DFT-PBEsol predicts that C2 N3 Ti2 W3 in P6̄m2, #187 has an atomic volume of 10.0 Å³ per atom.
DFT (r2SCAN) predicts that Mn2 Ni9 Sc1 in P4/mmm, #123 has an absorption cross section per particle volume (C_abs/V) for a small sphere immersed in water, 400 to 700 nm of 11 μm²/μm³ and an absorption cross section per particle volume (C_abs/V) for a small sphere immersed in water, 700 to 1350 nm of 5.2 μm²/μm³.
r2SCAN+U gives Ba2 Fe3 O8 in P1̄, #2 (temperature: 600 K) an a-axis phonon thermal conductivity κ_ph of 2.0 W/(m K), a κ_lat (b axis) of 2.1 W/(m K) and a κ_ph ∥ c of 1.5 W/(m K).
hybrid DFT (HSE06) gives Tl-1212 TlBa₂YCu₂O₇ a computed direct gap E_g^dir of 2.63 eV and a computed band gap including spin-orbit coupling of 2.46 eV.
hybrid DFT (HSE06) gives MgGa8 in I4/mmm an electronic density of states near the Fermi level (within about 0.4 eV) of 0.355 states/eV per atom.
DFT (r2SCAN) predicts that F6 In1 Pd1 in P1̄, #2 has a computed energy gap of 0.91 eV.
DFT (r2SCAN) predicts that Pd1 Rh1 Sr4 in C2/c, #15 has a per-atom electron population of the occupied Rh(4d) states of 9.0, a centroid of the occupied Rh 4d PDOS (E_F = 0) of -1.68 eV, a per-atom electron population of the occupied Pd(4d) states of 9.7 and a centroid of the occupied Pd 4d PDOS (E_F = 0) of -2.54 eV.
r2SCAN+rVV10 predicts that Ag3 Se4 Si1 in I4̄2m, #121 has an ε_2^inter(0.5 eV) of 13, an ε_2^inter(0.75 eV) of 12, an ε_2^inter(1 eV) of 7.9, an ε_2^inter(1.25 eV) of 2.7, an ε_2^inter(1.5 eV) of 1.2 and an ε_2^inter(2 eV) of 0.76.
r2SCAN+rVV10 predicts that In1 Te1 in P6̄m2, #187 (temperature: 600 K) has a median velocity of phonons carrying heat along the worst-conducting direction of 0.71 km s⁻¹ and a median lifetime of phonons carrying heat along the worst-conducting direction of 32 ps.
r2SCAN+U gives Mg1 O2 V1 in Pmmn, #59 a largest atomic magnetic moment of 2.18 μB, a magnetization of 0.00 T and an energetic preference for ferromagnetism over the lowest-lying alternative ordering of -247 meV per magnetic atom.
r2SCAN+rVV10 gives C₇H₁₁KO₉S in P1̄, #2 a stiffness coefficient c11 of 29.4 GPa, a stiffness coefficient c12 of 14.3 GPa, a stiffness coefficient c13 of 16.0 GPa, a stiffness coefficient c22 of 32.4 GPa, a stiffness coefficient c23 of 13.9 GPa and a stiffness coefficient c33 of 44.5 GPa.
DFT-PBEsol gives a neutral Ru vacancy in Mg2RuH6 in Fm-3m (72-atom cell) a mean radial shift ⟨Δr⟩ of the defect's first neighbours (negative if inward) of -0.264 angstrom and a maximum displacement of a host atom from its unrelaxed position of 0.329 angstrom.
r2SCAN+rVV10 predicts that Ac6 S12 U1 in R3̄, #148 has a computed energy gap of 0.80 eV.
DFT (r2SCAN) gives Ni1 O48 Rh8 Sr7 Te8 in P1, #1 a B_0 of 84 GPa.
r2SCAN+rVV10 with HSE06 band edges gives a Zn_{Sn} center in Ba1 S4 Sn1 Zn1 in Fdd2, #43 (16b site (0.07, 0.38, 0.29)) (remark: further charges may be stable) a N_unpaired (q = +2) of 0.00, a N_unpaired (q = 0) of 0.00, a N_unpaired (q = -1) of 1 and a N_unpaired (q = -2) of 0.00.
DFT (r2SCAN) predicts that Ba5(BO3)3F in Pnma (at 300 K) has a 50% quantile of the κ_L-weighted phonon frequency distribution for a 100 nm grain size of 39 1/cm and a 90% quantile of the κ_L-weighted phonon frequency distribution for a 100 nm grain size of 127 1/cm.
GFN1-xTB (tight binding) predicts that In1 Pd7 in I4/mmm, #139 (uniaxial ε_[100] = +3%, ε_⊥ = 0) has an energy relative to the unstrained structure of 7.684 meV per atom and an applied uniaxial stress (σ > 0 for tension) of 4.346 GPa.
MACE-MPA-0 (machine-learned potential) predicts that Pt4 Ru1 in R3̄m, #166 has a lowest optical phonon frequency at Γ (imaginary shown as negative) of 45.81 1/cm.
DFT (r2SCAN) gives Ba1 N2 Sr1 Zn1 in I4mm, #107 (remark: signs depend on the cell's orientation) a piezoelectric stress coefficient e15 of 0.21 C m⁻², a piezoelectric stress coefficient e31 of 0.40 C m⁻² and a piezoelectric stress coefficient e33 of -0.41 C m⁻².
DFT (r2SCAN) predicts that Ba2RhTaO6 in P63/mmc has a valence-band Fröhlich constant of 5.51 and an average energy of the polar longitudinal-optic modes of 56 meV.
r2SCAN+rVV10 gives Yb₃Si₅(101̄0) (P6̄2m) grown on LaAsTe(101) (Pnma) a smallest cross-interface atomic separation of 3.07 angstrom and a potential step due to the interface dipole of -0.436 eV.
r2SCAN+U and HSE06 gives Ag1 Fe1 O6 Se2 in Pna2₁, #33 (remark: signs depend on the cell's orientation) a piezoelectric coefficient d15 of -0.9 pC/N, a piezoelectric coefficient d24 of -5.0 pC/N, a piezoelectric coefficient d31 of 1.0 pC/N, a piezoelectric coefficient d32 of -0.2 pC/N and a piezoelectric coefficient d33 of -0.1 pC/N.
DFT (r2SCAN) predicts that Co4 Ga8 Y1 in I4/mmm, #139 has an E_form of -0.29 eV/atom.
DFT (r2SCAN) predicts that F5 Ru1 Tl1 in C2/c, #15 has a main component V_zz of the EFG tensor at Tl of -4.56 ×10²¹ V/m², a η of the EFG at Tl of 0.61, a main component V_zz of the EFG tensor at Ru of -18.1 ×10²¹ V/m², a η of the EFG at Ru of 0.67, an absolute value of eQV_zz/h at the ruthenium nucleus of 201 MHz and a highest pure quadrupole resonance frequency of ruthenium of 56.1 MHz.